Density: theory against experiment

### zinc-blende BePo
| source | value | notes |
|---|---|---|
| r²SCAN+rVV10 | 7.24 g/cm³ | calculated |
| r²SCAN | 7.16 g/cm³ | calculated |
| HSE06 | 7.25 g/cm³ | calculated |
| lab | 7.3 g/cm³ | sphalerite |

### NaAg(NO2)2 (Fdd2)
| source | value | notes |
|---|---|---|
| r²SCAN | 3.37 g/cm³ | calculated |
| PBEsol | 3.312 g/cm³ | calculated |
| lab | 3.26 g/cm³ | II, 298 K |

### BiI3-type SmI3
| source | value | notes |
|---|---|---|
| r²SCAN+rVV10 | 4.99 g/cm³ | calculated |
| lab | 5.1 g/cm³ | - |

### GdCo5 (P6/mmm)
| source | value | notes |
|---|---|---|
| PBE | 9.018 g/cm³ | calculated |
| PBEsol | 9.482 g/cm³ | calculated |
| r²SCAN | 9.02 g/cm³ | calculated |
| lab | 8.86 g/cm³ | - |